| crystal | symmetry | method | volume-specific absorption cross-section σ$_{abs}$/V of a small sphere in H₂O (400–700 nm) [μm²/μm³] | volume-specific absorption cross-section σ$_{abs}$/V of a small sphere in H₂O (700–1350 nm) [μm²/μm³] |
|---|---|---|---|---|
| LaScMg2Ag4 | R-3m | r2SCAN meta-GGA | 31 | 6.9 |